Task: estimate the DFT-r2SCAN result for LaCuP (space group #187).
Answer: imaginary part of the interband dielectric function at 3 eV 10 and imaginary part of the interband dielectric function at 5 eV 7.0

Task: estimate the r2SCAN+U result for Ca₆VO₈ (space group #139).
Answer: slope of E_g versus pressure -8.4 meV/GPa, calculated band-gap deformation potential dE_g/d ln V 0.98 eV, calculated dE_g^dir/d ln V 0.68 eV, logarithmic volume derivative of the magnetic moment 0.17 and bulk modulus 116 GPa